When Fe$_3$Ta$_2$Ge [#166] is calculated with r2SCAN, the cell volume V (hexagonal axes) is 246.2 Å³ and the number of formula units Z is 3.
When Bi$_2$SnK$_2$Rb$_2$ [#166] is calculated with MACE-MPA-0 (machine-learned potential), the cell volume (hexagonal axes, Z = 3) is 1091 Å³.
We ran PBEsol on ScBN$_2$ [#156] and found that its unit cell volume is 39.97 Å³, its number of atoms in the cell is 4 and its volume per atom is 9.992 Å³.
We ran PBE on ScGa2 [Imma] and found that its conventional cell volume (12 atoms) is 217.9 Å³ and its volume per atom is 18.16 Å³.
We ran PBEsol on Cs3PSe3 [R3m] and found that its cell volume (hexagonal axes) is 755.8 Å³ and its number of atoms in the cell is 21.
When Mo3GeSi5 [Fmm2] is calculated with PBEsol, the unit cell volume (Z = 4) is 486.7 Å³.
We ran r2SCAN+U on NiYbNd$_3$LiO$_8$ [#5] and found that its conventional cell volume (28 atoms) is 368.8 Å³ and its volume per atom is 13.17 Å³.
We ran HSE06 on CrW3Si8 [C222] and found that its cell volume (Z = 2) is 309.2 Å³ and its volume per atom is 12.89 Å³.
We ran HSE06 on Sr4Zr3TiO12 [P21] and found that its volume of the unit cell is 534.0 Å³ and its number of formula units Z is 2.
We ran PBEsol on In2AlGaO6 [R3] and found that its volume of the conventional unit cell (hexagonal axes) is 330.0 Å³ and its number of atoms in the cell is 30.
We ran HSEsol on Hg2Au11In11Se24 [P2] and found that its cell volume V (Z = 1) is 1344 Å³ and its volume per atom is 28.00 Å³.
We ran PBEsol on AlSc$_2$YN$_4$ [#119] and found that its unit cell volume is 183.8 Å³ and its number of atoms in the cell is 16.
We ran PBEsol on ilmenite-type zinc tin trioxide and found that its unit cell volume (hexagonal axes) is 341.2 Å³ and its number of formula units Z is 6.
When Cu3Au-type Ir$_3$Sc is calculated with SevenNet-0 (machine-learned potential), the unit-cell volume is 61.65 Å³, the number of formula units Z is 1 and the volume per atom is 15.41 Å³.
We ran r2SCAN on palladium diarsenide [#15] and found that its unit cell volume is 239.2 Å³ and its number of formula units Z is 4.
We ran PBEsol on PtBaRaK [#156] and found that its volume of the conventional unit cell (4 atoms) is 202.5 Å³.
We ran PET-MAD-S 1.6 (machine-learned potential) on 9R-zinc monosulfide and found that its unit-cell volume (hexagonal axes) is 352.7 Å³ and its number of atoms in the cell is 18.
We ran PET-OMAD-S (machine-learned potential) on calcium hydride chloride [#194] and found that its volume of the conventional unit cell is 98.69 Å³ and its number of atoms in the cell is 6.
When CaLi$_2$SiS$_4$ [#121] is calculated with r2SCAN, the unit cell volume is 309.4 Å³, the number of formula units Z is 2 and the volume per atom is 19.34 Å³.
We ran LDA on LiSbS [#11] and found that its volume of the unit cell (Z = 2) is 131.2 Å³.
When Y$_2$CS [#194] is calculated with mBEEF, the unit cell volume (8 atoms) is 154.3 Å³ and the volume per atom is 19.29 Å³.
When indium orthovanadate [#65] is calculated with r2SCAN, the cell volume V is 134.8 Å³, the number of formula units Z is 2 and the volume per atom is 11.23 Å³.
We ran vdW-DF3-opt2 on In$_2$Ir [#140] and found that its unit cell volume (Z = 4) is 239.9 Å³.
When ZrTlCsF$_6$ [#149] is calculated with r2SCAN, the unit cell volume (9 atoms) is 213.8 Å³.